First-principles data

clathrate-I Na4Si23
functional: r²SCAN
Bader partial charge averaged over Na sites: 0.84 e
Bader partial charge averaged over Si sites: -0.15 e

SrLa2Cu2O6 in I4/mmm
functional: r2SCAN+U
Bader partial charge averaged over Sr sites: 1.58 e
Bader partial charge averaged over La sites: 2.11 e
Bader partial charge averaged over Cu sites: 1.08 e
Bader partial charge averaged over O sites: -1.33 e

Sc2AgGa9 in P4/mmm
functional: r²SCAN
Bader partial charge averaged over Sc sites: 1.42 e
Bader partial charge averaged over Ag sites: -0.21 e
Bader partial charge averaged over Ga sites: -0.29 e

SrAlCr2O8 in Cm
functional: r2SCAN+U
Bader partial charge averaged over Sr sites: 1.70 e
Bader partial charge averaged over Al sites: 2.61 e
Bader partial charge averaged over Cr sites: 2.18 e
Bader partial charge averaged over O sites: -1.08 e

Ca2Ga6Al in P-3m1
functional: r²SCAN
Bader partial charge averaged over Ca sites: 1.34 e
Bader partial charge averaged over Ga sites: -0.61 e
Bader partial charge averaged over Al sites: 1.00 e

Nb4GaC2S in P-6m2
functional: r²SCAN
Bader partial charge averaged over Nb sites: 1.44 e
Bader partial charge averaged over Ga sites: -0.72 e
Bader partial charge averaged over C sites: -1.89 e
Bader partial charge averaged over S sites: -1.26 e

Sr3Fe2O5Br2 in I4/mmm
functional: r2SCAN+U+rVV10
Bader partial charge averaged over Sr sites: 1.59 e
Bader partial charge averaged over Fe sites: 1.82 e
Bader partial charge averaged over O sites: -1.37 e
Bader partial charge averaged over Br sites: -0.78 e

Fr2RbMoF6 in Fm-3m
functional: r2SCAN+U
Bader partial charge averaged over Fr sites: 0.94 e
Bader partial charge averaged over Rb sites: 0.90 e
Bader partial charge averaged over Mo sites: 2.14 e
Bader partial charge averaged over F sites: -0.82 e

BaAg in Pnma
functional: r²SCAN
Bader partial charge averaged over Ba sites: 1.09 e
Bader partial charge averaged over Ag sites: -1.09 e

Fe2AlB2 in P4/mbm
functional: r²SCAN
Bader partial charge averaged over Fe sites: -0.04 e
Bader partial charge averaged over Al sites: 2.23 e
Bader partial charge averaged over B sites: -1.07 e

LiTlPbCl4 in P21/m
functional: r2SCAN+rVV10
Bader partial charge averaged over Li sites: 0.89 e
Bader partial charge averaged over Tl sites: 0.78 e
Bader partial charge averaged over Pb sites: 1.34 e
Bader partial charge averaged over Cl sites: -0.75 e

KNaV2O6 in C2/c
functional: r²SCAN
Bader partial charge averaged over K sites: 0.88 e
Bader partial charge averaged over Na sites: 0.90 e
Bader partial charge averaged over V sites: 2.25 e
Bader partial charge averaged over O sites: -1.05 e